Formula & Space group & Theory & Result \\
\hline
HfTeS$_4$ & C2/m, monoclinic & HSE06+D3(BJ) & unit cell volume 266.9 Å³; number of atoms in the cell 12; volume per atom 22.24 Å³ \\
Ru$_3$Ir & Pmm2, orthorhombic & PET-OMat-S (machine-learned potential) & unit cell volume 55.74 Å³; number of atoms in the cell 4; volume per atom 13.93 Å³ \\
MgZr4N5 & I4/m & r2SCAN meta-GGA & unit cell volume 235.0 Å³; number of formula units Z 2; volume per atom 11.75 Å³ \\
rock salt CeS & - & revPBE+D3 & unit cell volume (8 atoms) 174.6 Å³; volume per atom 21.82 Å³ \\
Ir$_3$Si & I4/mcm, tetragonal & GGA-PBEsol & unit cell volume 217.6 Å³; number of formula units Z 4; volume per atom 13.60 Å³ \\
ZrNbGe & I4/mmm, tetragonal & GGA-PBEsol & unit cell volume (Z = 4) 217.7 Å³ \\
Rb$_3$Ag$_3$As$_2$ & R$\bar{3}$m, rhombohedral & r2SCAN meta-GGA & unit cell volume (hexagonal axes) 723.4 Å³; number of atoms in the cell 24 \\
Ir$_6$SiGe & I$\bar{4}$2m, tetragonal & GGA-PBEsol & unit cell volume 221.7 Å³; number of formula units Z 2; volume per atom 13.86 Å³ \\